rVV10 gives orthorhombic C4H11NO2S in Pmn21 ([100], [001] shear strain component = +2.25%) a computed min. direct gap of 5.907 eV.